Calculated properties

Within r2SCAN+U, Ni2O3Pb (space group No. 129) is found to have a unit cell volume of 313.2 Å³, a number of atoms in the cell of 24 and a volume per atom of 13.05 Å³.
Zn15AuO12S4 (space group Cm) was studied in DFT-r2SCAN, where its cell volume V equals 876.2 Å³ and its number of formula units Z equals 2.
Within DFT-r2SCAN, FePd2Cu5 (space group Pbam) is found to have a unit cell volume of 200.6 Å³ and a number of atoms in the cell of 16.
S6Sn2Zr (space group No. 148) was studied in HSE06+D3(BJ), where its unit-cell volume (hexagonal axes, Z = 3) equals 592.0 Å³.
tetragonal NaO3Ta was studied in r2SCAN+rVV10, where its cell volume V equals 117.5 Å³, its number of formula units Z equals 2 and its volume per atom equals 11.75 Å³.
Within DFT-PBEsol, BaCa4Pb3Te8 (space group No. 139) is found to have a volume of the unit cell (Z = 2) of 1075 Å³ and a volume per atom of 33.59 Å³.
Within SevenNet-0 (machine-learned potential), EuGa4 (space group No. 139) is found to have a volume of the conventional unit cell of 209.7 Å³, a number of formula units Z of 2 and a volume per atom of 20.97 Å³.
Within DFT-HSE06, Fe2Ga3Mn (space group No. 65) is found to have a unit cell volume of 168.3 Å³ and a number of atoms in the cell of 12.
L12 Ga3Sc was studied in DFT-PBEsol, where its cell volume V (Z = 1) equals 66.37 Å³ and its volume per atom equals 16.59 Å³.
Within DFT-r2SCAN, AlB2-type Ni2Th is found to have a unit-cell volume of 54.33 Å³, a number of atoms in the cell of 3 and a volume per atom of 18.11 Å³.
1T-HfTe2 (space group No. 164) was studied in r2SCAN+rVV10, where its unit cell volume equals 92.55 Å³ and its number of formula units Z equals 1.
hexagonal Pt2Si was studied in DFT-PBEsol, where its conventional cell volume (Z = 3) equals 128.8 Å³.
Within vdW-DF2, GeP4Rb4S12 (space group No. 15) is found to have a volume of the conventional unit cell (Z = 4) of 2478 Å³.
Within DFT-r2SCAN, AuIn3Mg3Ni2 (space group No. 189) is found to have a unit cell volume (Z = 1) of 158.9 Å³.
AlGa2P3 (space group No. 44) was studied in DFT (LDA), where its unit cell volume (12 atoms) equals 237.0 Å³.
Within GFN1-xTB (tight binding), CSi3 (space group No. 166) is found to have a volume of the conventional unit cell (hexagonal axes) of 391.9 Å³ and a number of formula units Z of 6.